1. ZrCuAu (space group P-6m2): r2SCAN formation energy from the elements -0.39 eV per atom
2. V₂MnCoIr₂Al₂ (space group P-4m2): r2SCAN log-log slope of magnetic moment versus volume 1.98, bulk modulus 186 GPa
3. Cu6Zn2Ge (space group Cmcm): r2SCAN atomic volume 12.3 A^3/atom
4. Ti₄CrGa₃ (space group I4/mcm): r2SCAN net magnetic moment μ 0.38 μ_B/atom